[CAM-B3LYP] cesium potassium bismuth fluoride CsK2BiF6 (R3, rhombohedral): unit cell volume (hexagonal axes) = 665.3 Å³, number of atoms in the cell = 30